Calculated properties

[r2SCAN+U] ZnNiPuO6 (No. 15): formation energy relative to the convex hull = 126 meV per atom, density = 7.63 g cm⁻³, DFT+SOC formation energy = -1.837 eV/atom